Y₈Ge₃Se₄S (space group R3̄m) by r2SCAN -> main component V_zz of the EFG tensor at Ge -0.75 ×10²¹ V/m², η of the EFG at Ge 0.57, magnitude of C_Q(Ge) 3.54 MHz, highest zero-field quadrupole resonance frequency of the Ge nuclei 0.574 MHz, main component V_zz of the EFG tensor at S 1.07 ×10²¹ V/m², η of the EFG at S 0.00
GdTaO₄(001) [P2/c] on CaCN₂(011̄2) [R3̄m] by r2SCAN+rVV10 -> work of separation 1.09 J/m^2, minimum distance across the interface d_min 2.31 Å, interfacial dipole energy 0.56 eV
K2Pd(SO4)2 (space group P-1) by r2SCAN -> average QTAIM atomic volume of K 20.2 Å3, average QTAIM atomic volume of Pd 20.2 Å3, average QTAIM atomic volume of S 3.6 Å3, average QTAIM atomic volume of O 16.5 Å3
Hg₃Cd₃SSe₅ (space group P3m1) by PBEsol -> bulk modulus B_0 53 GPa
AlN, Si-vacancy pair (Si_Al–Vac_Al) by HSE06 (remark: v_Al can rearrange into a lower defect) -> association energy (Si_Al (q = +1) + Vac_Al (q = +1) -> (Si_Al-Vac_Al) (q = +2), > 0 is attractive) -0.43 eV, association energy (Si_Al (q = +1) + Vac_Al (q = 0) -> (Si_Al-Vac_Al) (q = +1), > 0 is attractive) 0.35 eV, association energy (Si_Al (q = +1) + Vac_Al (q = -1) -> (Si_Al-Vac_Al) (q = 0), > 0 is attractive) 1.04 eV, association energy (Si_Al (q = +1) + Vac_Al (q = -2) -> (Si_Al-Vac_Al) (q = -1), > 0 is attractive) 1.40 eV, association energy (Si_Al (q = +1) + Vac_Al (q = -3) -> (Si_Al-Vac_Al) (q = -2), > 0 is attractive) 1.83 eV
CaZnSiO₄ (space group Cmcm) by r2SCAN -> electron m* (∥ c) 0.32 mₑ, electron effective mass along the b axis 0.45 mₑ, m_e* along a 0.51 mₑ
Fm-3m MgSe(100) on P-3m1 MgO2H2(0001) by r2SCAN+rVV10 with HSE06 band edges -> valence band offset (MgSe relative to MgO₂H₂) 0.298 eV, conduction band offset (MgSe relative to MgO₂H₂) -3.71 eV
Ti₅Mn₄Au (space group P4/mmm) by r2SCAN -> Fermi-level density of states g(E_F) in the presence of SOC 0.68 per eV per atom
KNaSnF6 (space group Pna21) by r2SCAN (remark: signs depend on the cell's orientation) -> electro-optic coefficient r51 -0.32 pm/V, electro-optic coefficient r13 0.24 pm/V, electro-optic coefficient r23 0.21 pm/V, electro-optic coefficient r42 0.21 pm/V, electro-optic coefficient r33 0.21 pm/V
ScTaO₄ (space group Pnc2), vacant O site (Vac_O), Wyckoff 4c, x = 0.19, y = 0.21, z = 0.29, in the chemical potential limit that most favors the defect by r2SCAN with HSE06 band edges (remark: further charges may be stable) -> formation energy (charge +2, Fermi level at VBM) -5.58 eV, formation energy (charge +1, Fermi level at VBM) -1.95 eV, formation energy (charge 0, Fermi level at VBM) 2.31 eV
MgAl₂Te₂Se₂ (space group C2) by HSE06 -> calculated energy band gap 2.79 eV
Ba₃In₂(PO₄)₄ (space group P2₁/c) by HSE06 -> calculated min. direct gap 5.89 eV, calculated band gap with SOC 5.89 eV
BaInGa₂Ge (space group Imm2) by r2SCAN -> intraband plasma frequency 4.49 eV, Fermi velocity v_F (rms) 9.10 ×10⁵ m/s, product of resistivity and mean free path 24.2 ×10⁻¹⁶ Ω m², plasma frequency along the direction where it is lowest 1.91 eV, Drude plasma energy (maximum over directions) 5.73 eV, ρ × λ (best axis) 14.9 ×10⁻¹⁶ Ω m²
C₁₀H₆Cl₆HgN₂ (space group P4̄b2) by r2SCAN+rVV10 -> electron effective mass for density of states calculations 2.0 mₑ, effective density of states at the conduction band edge at 300 K 7e+19 per cm³, ΔE to next CB 0.03 eV, hole effective mass 4.8 mₑ, density-of-states mass m_d* for holes 8.7 mₑ, VB effective density of states at 300 K 6.4e+20 per cm³
amorphous Si68B17Al9Ba6 oxynitride with 21% N by r2SCAN+rVV10 (remark: a learned potential made the glass) -> average BEC of Al 2.63 e, average BEC of B 2.04 e, average BEC of Ba 2.64 e, average BEC of N -1.98 e, average BEC of O -1.71 e, average BEC of Si 3.18 e
Ca₆P₂NS (space group P2₁/c) by r2SCAN -> product of resistivity and electron mean free path along the least favourable axis 287 ×10⁻¹⁶ Ω m², current spin polarisation P 99 %
Tl₃AgS₂ (space group C2/m) by r2SCAN+rVV10 -> Ag–S nearest-neighbor distance 2.61 Å, Tl–S nearest-neighbor distance 2.88 Å
Ba₃(BO₃)As (space group P6₃/mmc) by r2SCAN -> hydrostatic pressure coefficient of the energy gap -56.7 meV/GPa, calculated derivative of the band gap with respect to ln V 2.63 eV, calculated hydrostatic deformation potential of the lowest direct gap (dE/d ln V) 1.18 eV, bulk modulus (K) 46.3 GPa
Ba2Pt4GaGe3 (space group P-4m2) by r2SCAN -> lightness in the CIE L*a*b* color space 80, color coordinate a* -3, b* (CIELAB color) 11, chroma C* 11
Y₃Ga₂Ge₃ (space group I4cm) by r2SCAN -> width of the photon-energy range with hyperbolic dispersion 0.00 eV, avg. Im ε_inter for λ from 800 to 2500 nm 38
HfZrMoCu (space group F4̄3m) by r2SCAN -> lowest zone-centre optic mode frequency (negative when imaginary) 150.0 1/cm, electron-phonon interaction constant lambda 0.365, electronic MFP λ_e (T = 300 K) 5.913 nm
Ti2Mo3Si4 (space group Pnma) by r2SCAN -> main component V_zz of the EFG tensor at Ti -0.86 ×10²¹ V/m², η of the EFG at Ti 0.40, magnitude of C_Q(Ti) 5.11 MHz, highest zero-field quadrupole resonance frequency of the Ti nuclei 1.08 MHz
GaAl₇N₈ (space group Cm), N antisite on the Al site (N_Al), Wyckoff position 4b at (0.25, 0.25, 0.5) by HSE06 -> (+2/+1) charge transition level above the VBM 1.16 eV, (+2/+1) charge transition level below the CBM 4.07 eV, (+1/0) charge transition level above the VBM 2.25 eV, (+1/0) charge transition level below the CBM 2.98 eV, (0/-1) charge transition level above the VBM 2.80 eV, (0/-1) charge transition level below the CBM 2.43 eV
Cu₂InGaSe₄ (space group I4̄2m) by r2SCAN -> F_vib including zero-point energy at 50 K 26 meV per atom, F_vib including zero-point energy at 100 K 21 meV per atom, F_vib including zero-point energy at 200 K -2 meV per atom, F_vib including zero-point energy at 298 K -36 meV per atom, F_vib including zero-point energy at 600 K -184 meV per atom, F_vib including zero-point energy at 1000 K -440 meV per atom